{"compound": "VPd₂Au", "space_group": "P4/mmm", "method": "vdW-DF-C09", "N(E) within ~0.2 eV of EF [states/eV per atom]": 0.837, "average band velocity magnitude at EF [10⁵ m/s]": 4.240}
{"compound": "La₂PTe", "space_group": "R3m", "system": "(112̄0) face, d_slab = 17.0 Å", "method": "DFT (r2SCAN)", "surface energy γ [J/m²]": 0.97}